Simulation summary

- MgAl3TiN5 [P3m1]: HSE06 unit cell volume (10 atoms) 105.5 Å³
- V6CrOs5 [Immm]: HSE06 unit cell volume (Z = 2) 314.8 Å³
- BaSr2MgTe4 [P2/m]: r2SCAN unit cell volume 293.5 Å³, number of formula units Z 1
- NaLiBe2P2 [P-3m1]: r²SCAN+rVV10 unit cell volume 92.11 Å³, number of formula units Z 1
- MnNiS2O8 [P-3m1]: MACE-MPA-0 (machine-learned potential) unit cell volume (Z = 1) 143.9 Å³
- Zr2NbV2Re [C2/m]: PET-MAD-S 1.6 (machine-learned potential) unit cell volume (Z = 2) 213.4 Å³
- CrTiCN [Pmmm]: PET-OMat-S (machine-learned potential) unit cell volume 38.05 Å³, number of formula units Z 1
- Nb2VRu6Zn3 [Immm]: r²SCAN+SOC unit cell volume 338.2 Å³, number of atoms in the cell 24, volume per atom 14.09 Å³